Calculated properties

glassy O0.6667Hf0.3333, rhenium substitutional on hafnium, average over sites, Fermi level at the valence band maximum, relative to Re and Hf metals, both hcp by r2SCAN (remark: the same calculation in HSE06 failed its lab check; a learned potential made the glass) → defect formation enthalpy in charge state +3 3.71 eV, defect formation enthalpy in charge state +2 4.53 eV, defect formation enthalpy in charge state +1 5.83 eV, defect formation enthalpy in charge state 0 8.04 eV, defect formation enthalpy in charge state -1 11.03 eV